Calculated properties

With rev-vdW-DF2, we obtain for SrCaAl4Pt2Pb2 (space group #38) a cell volume of 460.0 Å³, a number of atoms in the cell of 20 and a volume per atom of 23.00 Å³. With r²SCAN+U, we obtain for NiSc2IrO6 (space group P21/c) a cell volume of 207.6 Å³ and a number of atoms in the cell of 20. With DFT (PBEsol), we obtain for Tl2HgSiTe4 (space group I-42m) a cell volume of 484.2 Å³ and a number of formula units Z of 2. With r2SCAN meta-GGA, we obtain for Al2SiO5 (space group I41/amd) a cell volume (32 atoms) of 317.8 Å³ and a volume per atom of 9.930 Å³. With DFT (PBE), we obtain for ZrTi3O8 (space group #21) a cell volume of 297.8 Å³ and a number of atoms in the cell of 24. Calculations on Ti2Mg (space group #139) with DFT (PBEsol) yield a cell volume (Z = 2) of 109.6 Å³. With r²SCAN+rVV10, we obtain for PbV2O6 (space group C2/m) a cell volume of 493.2 Å³, a number of formula units Z of 4 and a volume per atom of 13.70 Å³. Calculations on VTiSi2 (space group P21/m) with DFT (PBEsol) yield a cell volume of 109.9 Å³, a number of atoms in the cell of 8 and a volume per atom of 13.74 Å³. Calculations on Ba2CeCu4O8 (space group #65) with r2SCAN meta-GGA yield a cell volume (30 atoms) of 408.6 Å³. Calculations on PSe2 (space group #5) with HSE06+D3 yield a cell volume (Z = 8) of 662.9 Å³. With PET-MAD-S 1.6 (machine-learned potential), we obtain for NbCu (space group #141) a cell volume (8 atoms) of 120.5 Å³. With HSE06+D3(BJ), we obtain for TcF6 (space group R-3) a cell volume (hexagonal axes, 21 atoms) of 312.7 Å³. Calculations on In3Al2N2Sb3 (space group #44) with DFT (PBE) yield a cell volume of 476.2 Å³ and a number of formula units Z of 2. With r2SCAN meta-GGA, we obtain for InGaP2 (space group P3m1) a cell volume of 91.77 Å³, a number of formula units Z of 1 and a volume per atom of 22.94 Å³. With rev-vdW-DF2, we obtain for Np4O4IBr3 (space group #107) a cell volume of 511.7 Å³ and a number of formula units Z of 2. Calculations on Mo2CoB2 (space group #71) with r2SCAN meta-GGA yield a cell volume (10 atoms) of 101.3 Å³.